ordered RbBr0.8Cl0.2 (I4/mmm, tetragonal) was studied in r2SCAN+rVV10, where its conduction-band density-of-states effective mass equals 0.39 m₀, its Nc at 300 K equals 6.1e+18 per cm³, its energy offset of the second conduction band from the first equals 0.54 eV, its hole effective mass equals 3.2 m₀, its hole DOS effective mass equals 5.3 m₀ and its hole effective density of states (Nv) at 300 K equals 3.1e+20 per cm³.
Within DFT (PBEsol), ordered Al1.5In0.5S3 (Cm, monoclinic) is found to have a lowest optical-branch frequency at the BZ center (negative for an imaginary mode) of 56.48 cm^-1, an average electronic part of the relative permittivity of 4.616 and a polarization-averaged long-wavelength refractive index of 2.148.